Calculated properties

At the r2SCAN+rVV10 level, Y6NiTe5 (C2/m) shows a C46 of 10.2 GPa. At the r2SCAN level, EuCd (Pm-3m) shows a C11 of 50.5 GPa, a C12 of 26.1 GPa and a C44 of 30.8 GPa.